{"compound": "cubic cesium lead bromide", "space_group": "Pm-3m", "method": "PET-MAD-S 1.6+D3(BJ) (machine-learned potential)", "unit-cell volume [Å³]": 205.3, "number of formula units Z": 1}
{"compound": "MoW5", "space_group": "Cmmm", "method": "DFT-r2SCAN", "unit-cell volume [Å³]": 191.1, "number of formula units Z": 2}
{"compound": "ZnCdCl2Br2", "space_group": "Cm", "method": "r2SCAN+D3(BJ)", "unit cell volume [Å³]": 299.5, "number of formula units Z": 2}
{"compound": "Mn3B", "space_group": "P4_2/n", "method": "DFT-r2SCAN", "cell volume V (Z = 8) [Å³]": 329.0}
{"compound": "CoReB", "space_group": "Pnma", "method": "DFT-r2SCAN", "volume of the unit cell [Å³]": 117.4, "number of formula units Z": 4}
{"compound": "Ga2AgBa", "space_group": "Cmcm", "method": "DFT-PBEsol", "unit cell volume (Z = 4) [Å³]": 387.5}
{"compound": "MgSrO2", "space_group": "P3_121", "method": "SevenNet-0 (machine-learned potential)", "cell volume V (Z = 3) [Å³]": 190.0}
{"compound": "FeIrMnAl", "space_group": "F-43m", "method": "DFT-HSE06", "remark": "doubtful", "volume of the conventional unit cell (16 atoms) [Å³]": 224.6}